monoclinic ZnZrHf2 (P2/m); DFT-r2SCAN; mean Bader basin volume (Hf): 21.8 Å³; mean Bader basin volume (Zr): 17.9 Å³; mean Bader basin volume (Zn): 20.2 Å³
tetragonal AuIr4La2Sb3 (P-4m2); DFT-r2SCAN; interband ε2 (3 eV): 12; interband ε2 (5 eV): 8.6
tetragonal Zn4CdSe5 (I-4m2), aluminum substitutional on zinc (Al_Zn), lattice site 4e (0, 0, 0.39), growth environment where the defect forms most readily; r2SCAN with HSE06 band edges; formation energy with Fermi level in mid gap: -0.35 eV
rock-salt ErAs(100) on orthorhombic KNbO3(100); r2SCAN+rVV10 (remark: this method failed a lab check: work of separation); work of separation: 0.59 J/m²
hexagonal Ni7Mo (P-6m2), +1% biaxial strain parallel to (0001); MVS; density of states within about 0.2 eV of the Fermi level: 1.094 states/eV per atom
rhombohedral IrNiCo2Sc4 (R-3m); DFT-r2SCAN; formation energy: -0.57 eV per atom
rhombohedral UHo3Cs3S8 (R-3m); DFT-HSE06 (remark: 4f levels left out); computed least direct gap: 2.62 eV
Cu2CdSiTeSe3 (Cm), Se vacancy, site 2a at 0.89 0 0.74, in the growth that favours it most; r2SCAN with HSE06 band edges; formation energy with Fermi level in mid gap: 1.79 eV
orthorhombic Al4CO4 (Cmc21); DFT-r2SCAN; elastic constant (C11): 301 GPa; elastic constant (C12): 99.3 GPa; elastic constant (C13): 101 GPa; elastic constant (C22): 180 GPa; elastic constant (C23): 87.3 GPa; elastic constant (C33): 218 GPa
hexagonal Ba6Zn6Ge3SnSi2 (P-62m); PET-MAD-S 1.6 (machine-learned potential); shear modulus (Hill average): 31.95 GPa; Young's modulus (Hill average): 77.86 GPa; highest zone-centre vibration of the computed cell: 278.3 cm⁻¹; energy of mixing from Ba2Zn2GeSn and Ba2Zn2GeSi in the P-6m2 structure: -0.528 meV/atom; Poisson's ratio (Hill average): 0.218; longitudinal speed of sound in a polycrystal: 4.079 km/s
monoclinic Fe6BP (C2); DFT-r2SCAN; volume: 10.7 Å³ per atom
tetragonal Ga4Mg3Ca (P4/mmm); DFT-r2SCAN; mean Bader charge (Ca): 1.27 e; mean Bader charge (Mg): 1.51 e; mean Bader charge (Ga): -1.45 e
Zn2TiO4 (P4322), (110) surface, ending in half a plane of Zn over O; DFT-r2SCAN; outer atoms move out from slab middle (Zn): -0.72 Å
orthorhombic CrLaOS2 (Pnma); r2SCAN and PBEsol+U; electronic permittivity: 9.04; ionic permittivity: 10.6; refractive index: 3.01; birefringence: 0.476; reflectance below the gap: 0.251; electronic polarisability: 15.4 Å³ per formula unit
tetragonal ZnMgTe2 (P-4m2); PET-OMat-S (machine-learned potential); volume: 32.0 Å³ per atom
monoclinic CuTlRbCl4 (P21/m); r2SCAN+rVV10; energy above hull: 63 meV/atom; cohesive energy: 3.11 eV/atom; density: 4.16 g/cm³; formation energy with spin-orbit coupling: -1.293 eV/atom